Calculated properties

| formula | symmetry | functional | conventional cell volume (8 atoms) [Å³] |
|---|---|---|---|
| hexagonal La2CI | #194 | r2SCAN meta-GGA | 218.6 |